According to r2SCAN, CaBi₂S₂F₄ [I4/mmm] has a hole mass (in the ab plane) of 0.30 m_e and a hole mass (along c) of 36 m_e.
According to r²SCAN+rVV10, ordered CdTe₀.₂₅Se₀.₇₅ [R3m] has a hole mass (in the ab plane) of 0.52 m_e.
At the r²SCAN+rVV10 level, HgNpCl₃ [P1̄] shows a hole mass (at 4° from [101]) of 18 m_e and a hole mass (at 9° from [1−1−1]) of 26 m_e.
According to r2SCAN, SrCrThN₄ [P2₁/m] has a hole mass (at 2° from [101]) of 1.4 m_e, a hole mass (along b) of 1.8 m_e and a hole mass (at 10° from [10−1]) of 30 m_e.
At the r²SCAN+U level, SrNiO₃ (strontium nickelate) [P6₃mc] shows a hole mass (in the ab plane) of 1.6 m_e and a hole mass (along c) of 2.9 m_e.
According to r²SCAN+U, La3YFe4O12 [Pm] has a hole mass (at 22° from [101]) of 1.0 m_e, a hole mass (at 22° from a) of 1.6 m_e and a hole mass (along b) of 2.3 m_e.
At the r2SCAN level, CsSrF₃ (cesium strontium fluoride) [R3̄c] shows a hole mass (in the ab plane) of 6.7 m_e and a hole mass (along c) of 6.9 m_e.
According to r²SCAN+rVV10, Rb₂TiBr₂Cl₄ [I4/mmm] has a hole mass (in the ab plane) of 2.3 m_e and a hole mass (along c) of 0.95 m_e.
At the r2SCAN level, FrTbO2 [P63/mmc] shows a hole mass (in the ab plane) of 2.5 m_e and a hole mass (along c) of 0.64 m_e.
At the r²SCAN+rVV10 level, Hg₄SiSe₆ [Cc] shows a hole mass (at 11° from [10−1]) of 0.55 m_e, a hole mass (along b) of 1.3 m_e and a hole mass (at 11° from [101]) of 1.4 m_e.
At the r²SCAN+rVV10 level, RbTl2BiBr6 [R3] shows a hole mass (in the ab plane) of 2.9 m_e and a hole mass (along c) of 30 m_e.
According to r2SCAN, Li₈CoN₃ [C2/m] has a hole mass (along b) of 0.79 m_e and a hole mass (at 5° from a) of 19 m_e.
At the r²SCAN+rVV10 level, CsNaWS₄ [P2₁/m] shows a hole mass (along b) of 0.68 m_e, a hole mass (along a) of 3.1 m_e and a hole mass (normal to the ab plane) of 39 m_e.
At the r2SCAN level, PbCd(SeO₄)₂ [R3̄] shows a hole mass (in the ab plane) of 5.3 m_e and a hole mass (along c) of 6.3 m_e.
According to r²SCAN+rVV10, Fr₄Ca₃Br₁₀ [I4/mmm] has a hole mass (in the ab plane) of 2.9 m_e and a hole mass (along c) of 40 m_e.
At the r²SCAN+rVV10 level, Rb₂TiSb₂ [Ibam] shows a hole mass (along c) of 0.15 m_e, a hole mass (along b) of 2.1 m_e and a hole mass (along a) of 9.2 m_e.
At the r²SCAN+U level, CrNbMoO₆ [C2/c] shows a hole mass (at 12° from c) of 1.4 m_e, a hole mass (along b) of 1.8 m_e and a hole mass (at 12° from the normal to the bc plane) of 11 m_e.
According to r2SCAN, Na₂TbScSe₄ [P2/m] has a hole mass (along a) of 0.47 m_e, a hole mass (along b) of 0.50 m_e and a hole mass (normal to the ab plane) of 4.0 m_e.
According to r²SCAN+rVV10, K3NdPm2Te6 [C2/m] has a hole mass (along b) of 0.39 m_e, a hole mass (along a) of 0.39 m_e and a hole mass (normal to the ab plane) of 2.0 m_e.
At the r2SCAN level, RbBiZnO₃ [P2₁/m] shows a hole mass (along b) of 3.2 m_e, a hole mass (at 19° from the normal to the bc plane) of 9.7 m_e and a hole mass (at 19° from c) of 36 m_e.
According to r2SCAN, CoGeSe [P2₁] has a hole mass (at 14° from the normal to the bc plane) of 0.81 m_e, a hole mass (along b) of 1.2 m_e and a hole mass (at 14° from c) of 2.0 m_e.
According to r²SCAN+rVV10, C₆H₁₄N₂O₁₀ [P1̄] has a hole mass (at 4° from c) of 1.7 m_e, a hole mass (at 20° from the normal to the ac plane) of 4.2 m_e and a hole mass (at 18° from the normal to the bc plane) of 39 m_e.
At the r²SCAN+U level, Ca₂CoNbO₆ [P2₁/c] shows a hole mass (at 3° from c) of 4.4 m_e, a hole mass (along b) of 4.5 m_e and a hole mass (at 3° from the normal to the bc plane) of 5.2 m_e.
According to r²SCAN+rVV10, Rb₃Ru₂Cl₉ [P6₃/mmc] has a hole mass (in the ab plane) of 6.2 m_e and a hole mass (along c) of 4.3 m_e.
According to r2SCAN, Ca₄Mg₃H₁₄ [P6̄2m] has a hole mass (in the ab plane) of 2.4 m_e and a hole mass (along c) of 0.69 m_e.
According to r²SCAN+rVV10, Na₂Ga₂Te₃S [C2] has a hole mass (at 8° from the normal to the bc plane) of 0.36 m_e, a hole mass (at 8° from c) of 0.93 m_e and a hole mass (along b) of 1.0 m_e.
At the r2SCAN level, PbRu(PO₄)₂ [C2/m] shows a hole mass (along c) of 1.3 m_e, a hole mass (along b) of 3.9 m_e and a hole mass (normal to the bc plane) of 29 m_e.
At the r²SCAN+rVV10 level, SeF [P1] shows a hole mass (at 5° from the normal to the bc plane) of 1.4 m_e, a hole mass (at 4° from b) of 1.6 m_e and a hole mass (normal to the ab plane) of 48 m_e.
At the r2SCAN level, Au2B2Se3S [C2] shows a hole mass (at 15° from the normal to the ab plane) of 0.50 m_e, a hole mass (along b) of 0.72 m_e and a hole mass (at 15° from a) of 1.1 m_e.
According to r²SCAN+U, Ca₂FeAlO₅ (tetracalcium aluminoferrite) [Pnma] has a hole mass (along a) of 0.73 m_e and a hole mass (along c) of 1.1 m_e.
At the r²SCAN+rVV10 level, (N₂H₅)(BF₄) [C2/c] shows a hole mass (along b) of 3.6 m_e and a hole mass (at 9° from a) of 15 m_e.
At the r²SCAN+U level, Na2CdUCl8 [P2/m] shows a hole mass (at 3° from c) of 16 m_e and a hole mass (at 3° from the normal to the bc plane) of 40 m_e.